DFT results

crystal, space group, system, functional, remark, result
aluminum selenide, "P3m1, no. 156", at 300 kelvin, r²SCAN+rVV10, -, frequency ω at which the normalized cumulative κ_L reaches 50% 71 cm^-1; frequency ω at which the normalized cumulative κ_L reaches 90% 120 cm^-1
AgCuF3, "C2/c, no. 15", -, r2SCAN meta-GGA, -, formation energy relative to the convex hull 0.0 meV/atom; E_coh 3.46 eV per atom; D_calc 6.08 g/cc
rhombohedral aluminum carbide, -, -1% [1-100] uniaxial strain, TPSS, -, computed minimum direct band gap 1.937 eV
calcium cyanamide, "R-3m, no. 166", -, r2SCAN meta-GGA, -, phonon free energy F_ph(50 K) 102 meV/atom; phonon free energy F_ph(100 K) 101 meV/atom; phonon free energy F_ph(200 K) 93 meV/atom; phonon free energy F_ph(298 K) 78 meV/atom; phonon free energy F_ph(600 K) 0.0 meV/atom; phonon free energy F_ph(1000 K) -153 meV/atom
ordered Ga0.25Al0.75As0.25Sb0.75, "Amm2, no. 38", "neutral Sb self-interstitial, cell size N_atoms = 32", r2SCAN meta-GGA, -, maximum atomic displacement in the host lattice 1.268 Å
amorphous Ge23Se77, -, -, r²SCAN+rVV10, a learned potential made the glass; this method failed its lab check; its conductivities tend to be low, Allen–Feldman κ at 100 K 0.126 W/(m·K); Allen–Feldman κ at 150 K 0.134 W/(m·K); Allen–Feldman κ at 200 K 0.138 W/(m·K); Allen–Feldman κ at 250 K 0.139 W/(m·K); Allen–Feldman κ at 400 K 0.142 W/(m·K); Allen–Feldman κ at 500 K 0.142 W/(m·K)
Si2C3H6Cl4, "P-1, no. 2", -, r²SCAN+rVV10, -, energy spacing of the two uppermost valence bands 0.73 eV
θ-tantalum nitride, "P-6m2, no. 187", [1-100]–[11-20] shear strain: +6.75%, DFT (PBEsol), -, D(E) averaged from about 0.2 eV below to about 0.2 eV above E_F 0.040 states/eV per atom; E_strain 35.91 meV/atom; shear stress component 16.28 GPa
Br5HgKSn, "C2/c, no. 15", -, r²SCAN+rVV10, -, formation energy relative to the convex hull 79 meV/atom; E_coh 2.53 eV per atom; D_calc 4.41 g/cc; SOC-corrected formation energy -0.961 eV per atom
Co5Cr, "Amm2, no. 38", -, r2SCAN meta-GGA, -, minimum Co–Co interatomic distance 2.45 Å; NN Cr–Co separation 2.47 Å
Mn2Te6Ti, "C2/m, no. 12", at 300 kelvin, r²SCAN+rVV10, "metallic, and in good metals electrons carry most of the heat; the lattice part leaves out scattering by electrons, so may be too high", lattice thermal conductivity 2.9 W/(m·K); monoisotopic lattice thermal conductivity 3.0 W/(m·K); κ_lat (grain size 100 nm) 2.1 W/(m·K); lattice thermal diffusivity 2.0 mm²/s; C_V 1.45 MJ/(m³ K); heat-capacity-weighted anharmonic phonon linewidth as a percentage of frequency 1.7
Ni3Sn4(001) (C2/m)/AgCl(100) (Fm-3m) junction, -, -, r²SCAN+rVV10, this method failed a lab check: work of separation, W_sep 0.96 J m-2
CuPd3Zn2, "Cmmm, no. 65", -, r2SCAN meta-GGA, -, ⟨V_Bader⟩(Pd) 16.3 Å^3; ⟨V_Bader⟩(Cu) 11.2 Å^3; ⟨V_Bader⟩(Zn) 10.9 Å^3
Ni5Ti, "Cmmm, no. 65", -, r2SCAN meta-GGA, -, elastic modulus c11 270 GPa; elastic modulus c12 172 GPa; elastic modulus c13 173 GPa; elastic modulus c22 291 GPa; elastic modulus c23 167 GPa; elastic modulus c33 290 GPa
ordered Mg0.5Zn0.5S0.75Se0.25, "P3m1, no. 156", -, HSE06 hybrid DFT, -, computed band gap 3.3 eV
ZrH2(101) (I4/mmm)/CuGaSe2(101) (I-42d) junction, -, -, r²SCAN+rVV10, this method failed a lab check: work of separation, W_sep 1.19 J m-2
AuCl8CsHg2, "P-1, no. 2", -, r²SCAN+rVV10, -, cell volume per atom 30 Å³ per atom
zinc hexafluorotitanate, "R-3, no. 148", Ti self-interstitial, r²SCAN with HSE06 band edges, further charges may be stable, trap level E_t − E_v (1+/0) 6.29 eV; donor ionization energy (1+/0) 0.25 eV
BaCoF4, "Cmc2_1, no. 36", -, DFT (PBE), -, computed E_g (direct) 0.76 eV
La2S2Se, "Cmc2_1, no. 36", -, r²SCAN+rVV10, -, "hole effective mass along b 0.37 m_0; c-axis hole mass m_h,c 2.6 m_0; m_h* (∥ a) 2.6 m_0"
a-B2Ti2O7 in contact with 4H-SiC, -, -, r²SCAN with hybrid band edges, a learned potential made the glass, valence band step from the insulator to the semiconductor 2.476 eV
LuPd(100) (Pm-3m)/GeO2(100) (P4_2/mnm) junction, -, -, r²SCAN+rVV10, this method failed a lab check: work of separation, W_sep 4.22 J m-2
Cl2Cu3O8PbV2, "Ibam, no. 72", -, r2SCAN meta-GGA, -, E_form -1.7 eV per atom
Sr2PN3, Cmce, at 300 K, r2SCAN meta-GGA, -, lattice thermal conductivity 6.7 W/(m·K); monoisotopic lattice thermal conductivity 6.7 W/(m·K); κ_lat (grain size 100 nm) 3.9 W/(m·K); lattice thermal diffusivity 3.2 mm²/s; C_V 2.09 MJ/(m³ K); heat-capacity-weighted anharmonic phonon linewidth as a percentage of frequency 1.4